We ran r2SCAN+rVV10 shifted to the HSE06 gap on C4H4ClN3 in P21/c and found that its refractive index at 589 nm for light polarized almost perpendicular to the bc plane is 1.66, its n (λ = 589 nm, E at 7° to c) is 1.96 and its refractive index n_b at 589 nm is 2.10.
When Ge8 Na15 P1 Sn1 in Cmcm is calculated with r2SCAN shifted to the HSE06 gap, the refractive index along the a axis at 589 nm is 3.34, the refractive index n_b at 589 nm is 4.04 and the refractive index n_c at 589 nm is 4.10.
When Ca1 F5 Ni1 in P2_1/c is calculated with r2SCAN+U shifted to the HSE06 gap, the refractive index n_c at 589 nm is 1.51, the refractive index along a* (λ = 589 nm) is 1.62 and the refractive index n_b at 589 nm is 1.63.
We ran r2SCAN+rVV10 shifted to the HSE06 gap on Ag1 Ba1 Se3 Y1 in P2_1/m and found that its n (λ = 589 nm, E at 37° to a) is 2.69, its n (λ = 589 nm, E at 53° to c) is 2.75 and its refractive index n_b at 589 nm is 2.79.
When Li12 Mo5 O17 in P-1 is calculated with r2SCAN+U shifted to the HSE06 gap, the n (λ = 589 nm, E at 20° to c) is 2.09, the n (λ = 589 nm, E at 12° to b) is 2.21 and the refractive index at 589 nm for light polarized almost perpendicular to the bc plane is 2.42.
When Al2 Mg1 S6 Te1 in C2/c is calculated with r2SCAN shifted to the HSE06 gap, the refractive index n_b at 589 nm is 2.83, the refractive index along a* (λ = 589 nm) is 2.99 and the refractive index n_c at 589 nm is 3.06.
We ran r2SCAN shifted to the HSE06 gap on H3 La2 P1 in P-3m1 and found that its real part of the refractive index at 589 nm with the electric field perpendicular to c is 3.77 and its refractive index n_c at 589 nm is 3.69.
We ran r2SCAN shifted to the HSE06 gap on As1 Ba1 Cl1 O2 in Cmcm and found that its refractive index along the a axis at 589 nm is 1.94, its refractive index n_b at 589 nm is 1.85 and its refractive index n_c at 589 nm is 2.01.